At the r2SCAN meta-GGA level, Ca2HoSbO6 in R3 shows a Sb-site Vzz of 0.74 ×10²¹ V/m², an EFG asymmetry parameter η at the Sb site of 0.00, an absolute value of eQV_zz/h at the antimony nucleus of 9.69 MHz and a frequency of the uppermost Sb NQR line of 2.91 MHz.

At the r2SCAN meta-GGA level, Rb2ZrCl2F4 in C2/m shows a F-site Vzz of -2.07 ×10²¹ V/m² and an EFG asymmetry parameter η at the F site of 0.99.

According to r2SCAN meta-GGA, Co2ZnC in R-3m has a Co-site Vzz of -0.20 ×10²¹ V/m², an EFG asymmetry parameter η at the Co site of 0.00, an absolute value of eQV_zz/h at the cobalt nucleus of 2.06 MHz, a frequency of the uppermost Co NQR line of 0.440 MHz, a Zn-site Vzz of -7.90 ×10²¹ V/m² and an EFG asymmetry parameter η at the Zn site of 0.00.

At the r2SCAN meta-GGA level, LaYAu3 in Cmcm shows a La-site Vzz of -4.37 ×10²¹ V/m², an absolute value of eQV_zz/h at the lanthanum nucleus of 21.8 MHz, a frequency of the uppermost La NQR line of 4.40 MHz, an Y-site Vzz of 2.55 ×10²¹ V/m² and an EFG asymmetry parameter η at the Y site of 0.08.

At the r2SCAN meta-GGA level, Ti6FeAs2 in P-62m shows a Fe-site Vzz of 9.06 ×10²¹ V/m², an EFG asymmetry parameter η at the Fe site of 0.01, an As-site Vzz of 0.84 ×10²¹ V/m², an EFG asymmetry parameter η at the As site of 0.20, an absolute value of eQV_zz/h at the arsenic nucleus of 6.32 MHz and a frequency of the uppermost As NQR line of 3.18 MHz.

At the r²SCAN+rVV10 level, CsRbSiTeSeS in C2/m shows a Se-site Vzz of 29.7 ×10²¹ V/m², an EFG asymmetry parameter η at the Se site of 0.15, a S-site Vzz of -12.6 ×10²¹ V/m², an EFG asymmetry parameter η at the S site of 0.54, an absolute value of eQV_zz/h at the sulfur nucleus of 21.2 MHz and a frequency of the uppermost S NQR line of 11.1 MHz.

At the r2SCAN meta-GGA level, KBa3NbO6 in R-3c shows a K-site Vzz of -7.37 ×10²¹ V/m², an EFG asymmetry parameter η at the K site of 0.00, an absolute value of eQV_zz/h at the potassium nucleus of 10.7 MHz, a frequency of the uppermost K NQR line of 5.37 MHz, a Ba-site Vzz of -16.8 ×10²¹ V/m² and an EFG asymmetry parameter η at the Ba site of 0.03.

According to r²SCAN+rVV10, Ba4SrLa3Te8 in R-3m has a Sr-site Vzz of 0.51 ×10²¹ V/m², an EFG asymmetry parameter η at the Sr site of 0.00, an absolute value of eQV_zz/h at the strontium nucleus of 3.78 MHz, a frequency of the uppermost Sr NQR line of 0.630 MHz, a La-site Vzz of 0.68 ×10²¹ V/m² and an EFG asymmetry parameter η at the La site of 0.18.